Q: What does r²SCAN give for the Mg₂HgSe₃ (01-14) surface [P3m1]?
A: The surface energy is 0.40 J/m².